DFT results

Compound	Symmetry	Functional	Average hole effective mass [m0]
SnTe3O8	Ia-3	r2SCAN, averaged at 300 K, over all directions	12.09